Calculated properties

## Ca-Pt compound CaPt₅ (No. 191)
r2SCAN+rVV10 results
conventional cell volume: 107.6 Å³
number of formula units Z: 1
volume per atom: 17.93 Å³

## Al₃NSb₂ (No. 119)
GGA-PBEsol results
conventional cell volume (Z = 2): 249.8 Å³

## half-Heusler NiZnSb
MACE-MPA-0 (machine-learned potential) results
conventional cell volume: 212.9 Å³
number of formula units Z: 4

## Sc-Zr compound Sc₅Zr₃ (No. 25)
r²SCAN results
conventional cell volume: 193.8 Å³
number of formula units Z: 1

## Ba2MnF7 (P-1)
r2SCAN+U results
conventional cell volume: 317.0 Å³
number of atoms in the cell: 20

## Cr₂Ir₂C (chromium iridium carbide) (No. 166)
r²SCAN results
conventional cell volume (hexagonal axes): 170.4 Å³
number of atoms in the cell: 15
volume per atom: 11.36 Å³

## V3Hf4Ga (Pmmm)
rVV10 results
remark: doubtful
conventional cell volume (Z = 1): 147.8 Å³
volume per atom: 18.47 Å³

## Bi₃SbBrCl₃ (No. 12)
r2SCAN+rVV10 results
conventional cell volume (32 atoms): 1009 Å³

## Cd3Se2Te (P3m1)
WC results
conventional cell volume: 359.9 Å³
number of atoms in the cell: 12

## Ti-Hf-Cr compound TiHfCr₄ (No. 216)
MACE-MPA-0 (machine-learned potential) results
conventional cell volume: 343.8 Å³
number of formula units Z: 4

## VMoP₂ (vanadium molybdenum phosphide) (No. 187)
PET-MAD-S 1.6 (machine-learned potential) results
conventional cell volume (Z = 4): 221.3 Å³

## Ti4AgIn (Cmmm)
r²SCAN results
conventional cell volume: 213.2 Å³
number of atoms in the cell: 12

## Sr-Mg-Zn-Ga compound SrMg₂Zn₂Ga₂ (No. 166)
r²SCAN results
conventional cell volume (hexagonal axes): 445.5 Å³
number of formula units Z: 3

## Cu₅FeO₈ (copper iron oxide) (No. 216)
r2SCAN+U+rVV10 results
conventional cell volume (56 atoms): 559.4 Å³

## Ta-Ni-In compound TaNi₆In (No. 123)
GGA-PBEsol results
conventional cell volume: 97.18 Å³
number of atoms in the cell: 8

## Ir-Rh-Ag compound IrRhAg₂ (No. 156)
GGA-PBEsol results
conventional cell volume (Z = 1): 60.41 Å³
volume per atom: 15.10 Å³

## Ca₃B₂C₄N₄ (No. 12)
r2SCAN+rVV10 results
conventional cell volume (Z = 2): 372.3 Å³

## SrMnPF (No. 129)
r²SCAN results
conventional cell volume: 146.2 Å³
number of atoms in the cell: 8

## Sr₃SbBr₃ (No. 221)
r²SCAN results
conventional cell volume (7 atoms): 266.0 Å³

## SrMnGa4O8 (Imm2)
PBE+U results
conventional cell volume: 374.9 Å³
number of formula units Z: 2

## Ba2HgTe2 (P4/nmm)
r2SCAN+rVV10 results
conventional cell volume: 392.8 Å³
number of formula units Z: 2

## Hf-V-W-Mo compound Hf₂V₂WMo (No. 12)
r²SCAN results
conventional cell volume: 204.3 Å³
number of atoms in the cell: 12
volume per atom: 17.03 Å³

## La₂HgO₂S₂ (No. 12)
r²SCAN results
conventional cell volume (14 atoms): 329.0 Å³
volume per atom: 23.50 Å³

## Ho-La-Mn-Co compound HoLaMn₂Co₈ (No. 71)
GGA-PBE results
conventional cell volume: 352.6 Å³
number of formula units Z: 2
volume per atom: 14.69 Å³

## WMoO6 (P21/m)
SevenNet-l3i5 (machine-learned potential) results
conventional cell volume: 232.9 Å³
number of formula units Z: 2

## Bi2Se3 (C2/m)
r2SCAN+D4 results
conventional cell volume (Z = 2): 293.2 Å³

## Ruddlesden–Popper Sr₃Ti₂O₇ (No. 139)
r2SCAN+D4 results
conventional cell volume: 307.9 Å³
number of formula units Z: 2
volume per atom: 12.83 Å³

## rock-salt lanthanum phosphide (No. 225)
r²SCAN results
conventional cell volume (8 atoms): 223.8 Å³

## AgRhSi₂ (silver rhodium silicide) (No. 11)
HSEsol results
conventional cell volume (8 atoms): 121.3 Å³
volume per atom: 15.17 Å³

## Ag4SnSb (P4/mmm)
r²SCAN results
conventional cell volume (Z = 1): 122.2 Å³
volume per atom: 20.36 Å³

## Cs₃CuO (cesium copper oxide) (No. 194)
PET-OMAD-S+D3(BJ) (machine-learned potential) results
conventional cell volume (10 atoms): 329.1 Å³

## Ti₃Nb₃Si₄ (titanium niobium silicide) (No. 38)
r²SCAN results
conventional cell volume (Z = 2): 309.8 Å³